DFT results

According to r2SCAN+U, Fe₂(SO₄)₃ [R-3] has a vibrational free energy (50 K) of 95 meV/atom, a vibrational free energy (100 K) of 94 meV/atom, a vibrational free energy (200 K) of 86 meV/atom, a vibrational free energy (298 K) of 71 meV/atom, a vibrational free energy (600 K) of -3 meV/atom and a vibrational free energy (1000 K) of -151 meV/atom.
According to DFT-r2SCAN, TiVON [P4/mmm] has a largest atomic moment of 1.78 μB, a magnetisation of 0.00 T, a size of the spin polarisation at Fermi level of 0.00 % and a lead of parallel spins over the best other order of -147 meV per magnetic atom.
According to HSE06 + spin-orbit coupling, holes in PtBe₅ [F-43m] has a highest power factor over relaxation time (300 K) of 23 ×10¹⁰ W/(m K² s), a highest power factor over relaxation time (600 K) of 62 ×10¹⁰ W/(m K² s) and a highest power factor over relaxation time (900 K) of 95 ×10¹⁰ W/(m K² s).
According to DFT-r2SCAN, TiNbCo4 [F-43m] has a bulk modulus of 197 GPa.
According to HSE06 + spin-orbit coupling, holes in InAl₃Sb₄ [P-43m] has a Seebeck coefficient at 300 K (doping 1e+18 per cm³) of 435 μV/K, a Seebeck coefficient at 300 K (doping 1e+19 per cm³) of 242 μV/K, a Seebeck coefficient at 300 K (doping 1e+20 per cm³) of 88 μV/K and a Seebeck coefficient at 300 K (doping 1e+21 per cm³) of 27 μV/K.
According to r2SCAN shifted to the HSE06 gap, Cu₃VO₆ [Cmc2₁] has a refractive index at long wavelengths of 2.40, an electronic permittivity of 5.76, a refractive index at 589 nm of 2.73, a birefringence at long wavelengths of 0.480, a birefringence at 589 nm of 0.653 and an onset of direct absorption at 1 per μm of 2.46 eV.
According to r2SCAN+U, CaMnAs2O7 [P21/c] has an elastic constant (C44) of 18.4 GPa, an elastic constant (C55) of 38.4 GPa, an elastic constant (C66) of 52.6 GPa, an elastic constant (C15) of -10.1 GPa, an elastic constant (C25) of -8.2 GPa and an elastic constant (C35) of 21.0 GPa.
According to r2SCAN+U, Mg₃VO₄ [I4/mmm] has a largest atomic moment of 2.20 μB, a magnetisation of 0.00 T and a lead of parallel spins over the best other order of -75 meV per magnetic atom.
At the HSE06 + spin-orbit coupling level, Sn₃O₄ [Pbam] shows a undoped conductivity over relaxation time (a, 900 K) of 8.6e-05 ×10¹⁸ per Ω m s, a undoped conductivity over relaxation time (b, 900 K) of 0.00014 ×10¹⁸ per Ω m s and a undoped conductivity over relaxation time (c, 900 K) of 0.00059 ×10¹⁸ per Ω m s.
According to DFT-r2SCAN, Ti₂RhN [R-3m] has a formation energy of -1.29 eV per atom.
According to DFT-r2SCAN, HfNbFe₂ [Fm-3m] has a nearest neighbours (Hf–Fe) of 2.69 Å and a nearest neighbours (Nb–Fe) of 2.69 Å.
At the DFT-r2SCAN level, Mn₁₇S₁₈ [R-3m] shows a bulk modulus of 73 GPa.
At the DFT-r2SCAN level, YHf2Co9 [R-3m] shows a resistivity times mean free path along worst axis of 17.4 ×10⁻¹⁶ Ω m² and a spin polarisation of current of 59 %.
According to DFT-PBEsol, YSc₂In₃N₆ [P-3m1] has a formation energy of -0.89 eV per atom.
According to r2SCAN + spin-orbit coupling, electrons in Na₆Be₈O₁₁ [P-1] has a Seebeck coefficient at 300 K (doping 1e+18 per cm³) of -424 μV/K, a Seebeck coefficient at 300 K (doping 1e+19 per cm³) of -232 μV/K and a Seebeck coefficient at 300 K (doping 1e+20 per cm³) of -79 μV/K.
At the DFT-PBEsol level, ZnGa2STe2Se [P1] (-0.8% biaxial strain in the (100) plane) (remark: doubtful) shows a mean electronic relative permittivity of 9.259 and a long-wavelength refractive index (mean over directions) of 3.043.
At the DFT-r2SCAN level, Sr₂ZnIrO₆ [I4/m] shows a mean Bader charge (Sr) of 1.64 e, a mean Bader charge (Zn) of 1.44 e, a mean Bader charge (Ir) of 2.25 e and a mean Bader charge (O) of -1.16 e.
According to r2SCAN+rVV10, C₈H₁₂MnN₁₀O₂ [Cc] has a bulk over shear modulus of 2.26, a longitudinal sound speed of 4.17 km/s, a transverse sound speed of 2.20 km/s, a mean sound speed of 2.46 km/s, a Debye temperature of 343 K and a minimum lattice thermal conductivity of 1.0 W/(m K).
According to DFT-r2SCAN, V₂Co₃Ga₂ [R-3m] has a states at the Fermi level per eV per atom of its element (V 3d) of 0.48, a states at the Fermi level per eV per atom of its element (Co 3d) of 0.32, a states at the Fermi level per eV per atom of its element (Ga 4s) of 0.012 and a states at the Fermi level per eV per atom of its element (Ga 4p) of 0.19.
According to PBEsol+DMFT, MnCoIn [I4mm] has a largest lasting moment of a d shell in the paramagnet of 3.377 μB and a largest instantaneous moment of a d shell of 3.555 μB.
At the DFT-HSE06 level, the (100) surface of pseudocubic Si3P4 [P-43m] (ending in 2 P over 2 Si, from the bulk band edges) shows a surface electron affinity of 5.00 eV.
According to DFT-r2SCAN, Ti₂GeSi [P2₁/m] has a highest phonon energy of 57 meV.
According to r2SCAN with HSE06 band edges, the point defect V_{Ge} in Ga₂GeSe [I-42d] (remark: further charges may be stable) has an emission width at 300 K (hole capture at charge -1) of 0.31 eV.
According to TASK, AgAlGeS4 [P1] (remark: doubtful) has a hole mass (harmonic mean over directions) of 1.571 m_e.
At the DFT-HSE06 level, K₂SrUSe₄ [P2/m] shows a calculated least direct gap of 2.62 eV.
According to r2SCAN shifted to the HSE06 gap, CsNiCuH6 [P312] has a calculated onset above band gap of 0.56 eV, an onset of direct absorption at 10 per μm of 2.12 eV and an efficiency of an ideal solar cell 0.5 μm thick by direct absorption of 14.2 %.
According to r2SCAN+rVV10, Ba₃P₂Se₈ [P2₁/c] has an elastic constant (C11) of 56.2 GPa, an elastic constant (C12) of 17.0 GPa, an elastic constant (C13) of 20.3 GPa, an elastic constant (C22) of 64.1 GPa, an elastic constant (C23) of 22.1 GPa and an elastic constant (C33) of 61.6 GPa.
At the DFT-r2SCAN level, RbRhAs2O7 [P-1] shows an energy above hull of 0.0 meV/atom, a cohesive energy of 4.27 eV/atom and a density of 4.68 g/cm³.
At the PET-OMAD-S+D3(BJ) (machine-learned potential) level, Sb₂SnTeSe₄ [P1] shows a volume of 28.4 Å³ per atom.
At the r2SCAN+rVV10 with HSE06 band edges level, the InTaO₄(110)/cubic CdS(110) heterointerface shows a valence offset (film less substrate) of -1.77 eV and a conduction offset (film less substrate) of 1.48 eV.
According to DFT-r2SCAN, Mg₃ZrCu₄ [R-3m] has a width of hyperbolic range of 0.00 eV and a mean interband ε2 from 800 to 2500 nm of 47.
According to r2SCAN+U, FeScIrO6 [P-31c] (at 300 K) has a median free path (heat carriers) of 38 nm, a median speed (heat carriers) of 3.2 km/s and a median lifetime (heat carriers) of 10 ps.